Calculated properties

Al_Zr-W_Hf in ordered Hf0.5Zr0.5O2 (space group Pc) (ordered alloy structure) was studied in r2SCAN, where its transition level above valence band (+2/+1) equals 0.09 eV, its transition level above valence band (+1/0) equals 2.74 eV, its transition level above valence band (0/-1) equals 3.09 eV, its transition level above valence band (-1/-2) equals 3.96 eV and its transition level above valence band (-2/-3) equals 4.20 eV.
Within HSE06, the point defect V_Se in ordered Sb2Se2.625S0.375 (space group P-1) (2i site at (0.39, 0.7, 0.71)) (remark: further charges may be stable) is found to have a transition level above valence band (+2/0) of 0.91 eV and a transition level below conduction band (+2/0) of 0.56 eV.
Al_Si-K_i in quartz (O2Si) (space group P3_221) was studied in PBE0 (remark: the host may rearrange around Al_Si–K_i(-2); some electrons of Al_Si–K_i(-2) may be the host's own), where its transition level above valence band (0/-2) equals 7.61 eV.
Within r2SCAN with HSE06 band edges, the point defect V_Nb in GaNbO6Sr2 (space group I4/m) is found to have a transition level above valence band (+3/+2) of 1.17 eV, a transition level below conduction band (+3/+2) of 3.79 eV, a transition level above valence band (-1/-5) of 1.90 eV and a transition level below conduction band (-1/-5) of 3.06 eV.
Within r2SCAN+rVV10 with HSE06 band edges, the point defect Sn_Bi in tetradymite (Bi2STe2) (remark: further charges may be stable) is found to have a transition level above valence band (+1/-1) of 0.39 eV and a transition level below conduction band (+1/-1) of 0.39 eV.
Within HSE06, V on Ti's site in Sm2Ti2O5S2 (space group I4/mmm) (remark: 4f levels left out) is found to have a transition level above valence band (+1/0) of 0.05 eV, a transition level below conduction band (+1/0) of 1.92 eV, a transition level above valence band (0/-1) of 0.93 eV and a transition level below conduction band (0/-1) of 1.04 eV.
Within r2SCAN with HSE06 band edges, the point defect C_O in powellite (CaMoO4) (remark: further charges may be stable) is found to have a transition level above valence band (0/-1) of 3.57 eV, a transition level below conduction band (0/-1) of 1.31 eV, a transition level above valence band (-1/-2) of 3.72 eV and a transition level below conduction band (-1/-2) of 1.16 eV.
Sn vacancy in ilmenite-type MgSnO3 (space group R-3) was studied in r2SCAN with HSE06 band edges, where its transition level above valence band (-3/-4) equals 4.09 eV and its transition level below conduction band (-3/-4) equals 0.43 eV.
Within r2SCAN+rVV10 with HSE06 band edges, V on Sn's site in Ag2SnTeSe2 (space group Cmc21) is found to have a transition level above valence band (0/-1) of 0.69 eV and a transition level below conduction band (0/-1) of 0.06 eV.
Cl vacancy in GaTeCl (space group Pnnm) was studied in r2SCAN+rVV10 with HSE06 band edges, where its transition level above valence band (+1/0) equals 1.40 eV, its transition level below conduction band (+1/0) equals 1.62 eV, its transition level above valence band (0/-1) equals 1.61 eV and its transition level below conduction band (0/-1) equals 1.42 eV.
Within r2SCAN with HSE06 band edges, the point defect H_i in zinc-blende AlP (space group F-43m) is found to have a transition level above valence band (+1/-1) of 1.42 eV and a transition level below conduction band (+1/-1) of 0.87 eV.
Within HSE06, the point defect Gd_La in La2Si2O7 glass (mean of the individual site values) (remark: this method failed its lab check; a learned potential made the glass; the carrier often lies away from the defect) is found to have a transition level above valence band (0/-1) of 5.19 eV and a transition level below conduction band (0/-1) of 0.65 eV.
The point defect K_Si in 4H-CSi (space group P6_3mc) (2a (0, 0, 0)) was studied in DD-RSH-CAM, where its transition level above valence band (+1/0) equals 1.34 eV, its transition level below conduction band (+1/0) equals 2.01 eV, its transition level above valence band (0/-1) equals 1.92 eV, its transition level below conduction band (0/-1) equals 1.44 eV, its transition level above valence band (-1/-2) equals 2.26 eV and its transition level below conduction band (-1/-2) equals 1.10 eV.
Within r2SCAN with HSE06 band edges, interstitial O in high-pressure clinoenstatite (MgSiO3) (space group C2/c) is found to have a transition level above valence band (0/-1) of 2.88 eV, a transition level below conduction band (0/-1) of 3.76 eV, a transition level above valence band (-1/-2) of 3.00 eV and a transition level below conduction band (-1/-2) of 3.63 eV.
Si on B's site in Li3BN2 (space group P21/c) was studied in DD-RSH-CAM, where its transition level above valence band (+1/-1) equals 3.64 eV, its transition level below conduction band (+1/-1) equals 2.28 eV, its transition level above valence band (-1/-2) equals 5.45 eV, its transition level below conduction band (-1/-2) equals 0.48 eV, its transition level above valence band (-2/-3) equals 5.67 eV and its transition level below conduction band (-2/-3) equals 0.25 eV.
Within r2SCAN+rVV10 with HSE06 band edges, the point defect Ti_Al in Al2SiTe (space group I-42d) is found to have a transition level above valence band (+1/0) of 0.63 eV, a transition level below conduction band (+1/0) of 0.95 eV, a transition level above valence band (0/-1) of 1.27 eV and a transition level below conduction band (0/-1) of 0.31 eV.
The point defect C_N in BFN2Sr2 (space group Pnma) (4c lattice site at (0.15, 0.25, 0.93) in reduced coordinates) was studied in HSE06, where its transition level above valence band (+1/0) equals 0.50 eV, its transition level below conduction band (+1/0) equals 3.24 eV, its transition level above valence band (0/-1) equals 1.60 eV and its transition level below conduction band (0/-1) equals 2.14 eV.
Within r2SCAN, the point defect W_In in InGaZnO4 glass (mean of the individual site values) (remark: the same calculation in HSE06 failed its lab check; a learned potential made the glass) is found to have a transition level above valence band (+3/+2) of 1.74 eV.
The point defect Si_B in dolomite-type B2MgO6Sn was studied in HSE06, where its transition level above valence band (+1/0) equals 4.53 eV, its transition level below conduction band (+1/0) equals 1.31 eV, its transition level above valence band (0/-1) equals 5.46 eV and its transition level below conduction band (0/-1) equals 0.38 eV.
The point defect H_i in LiO3Ta (space group Pnma) was studied in r2SCAN with HSE06 band edges, where its transition level above valence band (+1/-1) equals 3.74 eV and its transition level below conduction band (+1/-1) equals 0.50 eV.
Within DD-RSH-CAM, the point defect V_Se in ordered Mg0.2Cd0.8Se (space group I-4) (2c lattice site at (0, 0.5, 0.25) in reduced coordinates) (remark: further charges may be stable) is found to have a transition level above valence band (+2/0) of 1.69 eV and a transition level below conduction band (+2/0) of 0.82 eV.
Within HSE06, the point defect Sr_Ag in AgCuSiTe4Zn (space group I-4) is found to have a transition level above valence band (+1/0) of 0.97 eV and a transition level below conduction band (+1/0) of 0.01 eV.
Ta on Mg's site in MgTa2O6 (space group Pbcn) was studied in DD-RSH-CAM, where its transition level above valence band (+3/+2) equals 4.97 eV, its transition level below conduction band (+3/+2) equals 2.17 eV, its transition level above valence band (+2/+1) equals 5.81 eV, its transition level below conduction band (+2/+1) equals 1.33 eV, its transition level above valence band (+1/-2) equals 5.92 eV and its transition level below conduction band (+1/-2) equals 1.22 eV.
B on N's site next to a vacancy of N in h-BN (space group P63/mmc) was studied in PBE0, where its transition level above valence band (+1/0) equals 2.53 eV.
The point defect Be_i in ordered BeSe0.5S0.5 (space group I-42d) was studied in HSE06 (remark: further charges may be stable), where its transition level above valence band (+2/0) equals 2.80 eV and its transition level below conduction band (+2/0) equals 0.90 eV.
The point defect N_S in BCu2GaS4 (space group I-4) was studied in HSE06 (remark: further charges may be stable), where its transition level above valence band (0/-1) equals 0.49 eV and its transition level below conduction band (0/-1) equals 2.59 eV.
Sb_Ge-V_O in tetragonal GeO2 was studied in HSE06, where its transition level above valence band (+3/+1) equals 1.21 eV and its transition level below conduction band (+3/+1) equals 2.52 eV.
Within r2SCAN+rVV10 with HSE06 band edges, the point defect Te_Cd in ordered Mg0.125Cd0.875Te (space group F-43m) (4b (0.5, 0.5, 0.5)) is found to have a transition level above valence band (-1/-2) of 1.43 eV and a transition level below conduction band (-1/-2) of 0.33 eV.
Within HSE06, Se vacancy in Cu3NbSe2S2 (space group Cmm2) is found to have a transition level above valence band (+1/0) of 0.91 eV, a transition level below conduction band (+1/0) of 1.41 eV, a transition level above valence band (0/-1) of 2.28 eV and a transition level below conduction band (0/-1) of 0.04 eV.
Within r2SCAN with HSE06 band edges, Al on N's site in Al2(CN2)3 (space group R-3c) (remark: further charges may be stable) is found to have a transition level above valence band (+4/+3) of 2.14 eV, a transition level below conduction band (+4/+3) of 2.03 eV, a transition level above valence band (+3/+2) of 2.16 eV, a transition level below conduction band (+3/+2) of 2.01 eV, a transition level above valence band (+2/+1) of 2.92 eV and a transition level below conduction band (+2/+1) of 1.26 eV.
The point defect Cl_O in La2O5Pd2 (space group P4_2/m) (8k site at (0.2, 0.59, 0.24)) was studied in DD-RSH-CAM, where its transition level above valence band (+1/0) equals 2.29 eV, its transition level below conduction band (+1/0) equals 1.48 eV, its transition level above valence band (0/-1) equals 2.67 eV and its transition level below conduction band (0/-1) equals 1.09 eV.
Within r2SCAN with HSE06 band edges, the point defect Bi_In in c-In2O3 (24d: 0.28, 0, 0.25) (remark: further charges may be stable) is found to have a transition level above valence band (+2/+1) of 1.54 eV, a transition level below conduction band (+2/+1) of 1.05 eV, a transition level above valence band (+1/0) of 1.82 eV and a transition level below conduction band (+1/0) of 0.78 eV.